PtIrGeSi [Pm, monoclinic]; rev-vdW-DF2; unit cell volume (8 atoms): 125.2 Å³
BaAl2Sn2 [I4/mmm, tetragonal]; DFT-HSE06 (remark: doubtful: it relaxed to a cell whose proportions differ from the given one's by over 8%); volume of the conventional unit cell: 280.4 Å³; number of atoms in the cell: 10